Calculated properties

| crystal | symmetry | functional | energy position of the first unoccupied 4f state from r²SCAN+U [eV] | position of the highest occupied 4f level (r2SCAN+U) [eV] |
|---|---|---|---|---|
| PbEuS2 | P4/mmm | r2SCAN+U, with Eu²⁺ and U = 5 eV | 10.1 | -0.2 |